Simulation summary

1T-TiSe2 in P-3m1, +4.5% shear strain between [1-100] and [0001]; PBEsol+DMFT; linear specific heat coefficient γ: 1.713 mJ/(mol K²)
Cr-Mn-Ni compound CrMn2Ni in #225; PBEsol+DMFT; linear specific heat coefficient γ: 60.08 mJ/(mol K²)
V7Rh in Im-3m; PBEsol+DMFT; linear specific heat coefficient γ: 30.968 mJ/(mol K²)
Zr2Mn2GaGeC2 in #187, 1 + 1 superlattice; PBEsol+DMFT; linear specific heat coefficient γ: 47.432 mJ/(mol K²)
silver cobalt iridium telluride (Ag4Co3IrTe8) in #166, -1% biaxial strain in the (0001) plane; PBEsol+DMFT; linear specific heat coefficient γ: 17.95 mJ/(mol K²)
lanthanum yttrium ruthenium silicide (LaYRu2Si2) in #99; PBEsol+DMFT; linear specific heat coefficient γ: 11.724 mJ/(mol K²)
Ta-Nb-Mo-Rh compound TaNbMoRh in #216; PBEsol+DMFT; linear specific heat coefficient γ: 10.508 mJ/(mol K²)
Ir-Co-Zn compound Ir2CoZn in #119, (100) facet, 3.7 Å film; PBEsol+DMFT; linear specific heat coefficient γ: 23.228 mJ/(mol K²)
MoGeO2 in #166, (11-20) facet, 5.6 Å film; PBEsol+DMFT; linear specific heat coefficient γ: 3.032 mJ/(mol K²)
palladium nickel antimonide (Pd9NiSb2) in #123; PBEsol+DMFT; linear specific heat coefficient γ: 36.78 mJ/(mol K²)
chromium molybdenum carbide (CrMoC) in #46; PBEsol+DMFT; linear specific heat coefficient γ: 7.731 mJ/(mol K²)
Ti-Pd-Al compound Ti3PdAl2, film with its surfaces parallel to the (100) planes, about 10 Å thick ({110} on the underlying tetragonal axes), with Ga for the outermost Al; PBEsol+DMFT; linear specific heat coefficient γ: 32.028 mJ/(mol K²)